DFT results

According to r2SCAN, Na3VOS3 (Cmc21) (remark: signs depend on the cell's orientation) has a piezoelectric stress coefficient (e15) of 0.07 C/m², a piezoelectric stress coefficient (e24) of 0.13 C/m², a piezoelectric stress coefficient (e31) of 0.11 C/m², a piezoelectric stress coefficient (e32) of 0.09 C/m² and a piezoelectric stress coefficient (e33) of -0.22 C/m².